Zn4V2O9 (P21), Zn-site Mn, crystallographic site 2a located at 0.28, 0.7, 0.39 by r²SCAN with HSE06 band edges => number of unpaired spins in charge state +4 1, number of unpaired spins in charge state +3 2, number of unpaired spins in charge state +2 3, number of unpaired spins in charge state +1 4, number of unpaired spins in charge state 0 5
Al2(CN2)3 (R-3c), N vacancy by r²SCAN with HSE06 band edges (remark: further charges may be stable) => number of unpaired spins in charge state +1 0.00, number of unpaired spins in charge state 0 1
Sr2(CN2)Cl2 (C2/m), N self-interstitial by r²SCAN with HSE06 band edges => number of unpaired spins in charge state +1 0.00, number of unpaired spins in charge state 0 1, number of unpaired spins in charge state -1 0.00, number of unpaired spins in charge state -2 1
ordered AlSb0.125As0.875 (F-43m), Sb self-interstitial by r²SCAN with HSE06 band edges => number of unpaired spins in charge state +3 0.00, number of unpaired spins in charge state +1 0.00, number of unpaired spins in charge state 0 1, number of unpaired spins in charge state -1 0.00
ordered AgGa0.5Al0.5O2 (P-3m1), Ag-on-Ga antisite by r²SCAN with HSE06 band edges => number of unpaired spins in charge state +2 0.00, number of unpaired spins in charge state +1 1, number of unpaired spins in charge state 0 2, number of unpaired spins in charge state -1 1
SrMgP3O2N5 (P21/c), missing O atom, at (0.28, 0.55, 0.45) on a 4e lattice site by r²SCAN with HSE06 band edges (remark: further charges may be stable) => number of unpaired spins in charge state +2 0.00, number of unpaired spins in charge state +1 1, number of unpaired spins in charge state 0 0.00
Sr2(NO3)(OH)3 (P-62m), F on O's site, site 3f at 0.81 0 0 by r²SCAN with HSE06 band edges => number of unpaired spins in charge state +1 0.00, number of unpaired spins in charge state 0 1, number of unpaired spins in charge state -1 0.00
monoclinic LaVO4, missing vanadium atom by r²SCAN with HSE06 band edges => number of unpaired spins in charge state -5 0.00